Simulation summary

formula & symmetry & theory & result \\
\hline
BeCd$_3$S$_2$Se$_2$ & No. 160 & r2SCAN & cell volume V (hexagonal axes, 24 atoms) 578.8 Å³; volume per atom 24.12 Å³ \\
Y$_2$CI & No. 194 & PBE & cell volume V 181.8 Å³; number of atoms in the cell 8; volume per atom 22.72 Å³ \\
La-Ag compound LaAg$_2$ & No. 191 & PET-OMat-S (machine-learned potential) & cell volume V 74.74 Å³; number of formula units Z 1 \\
Zn$_6$(BF$_4$)$_2$As$_3$F & No. 157 & r²SCAN+rVV10 & cell volume V (20 atoms) 365.6 Å³; volume per atom 18.28 Å³ \\